Computed values

RPBE predicts that Cu$_{2}$KSe$_{2}$ in I4/mmm (compare: unasked) has an electronic band gap from the Hammer–Hansen–Nørskov (RPBE) functional of 0.00 eV.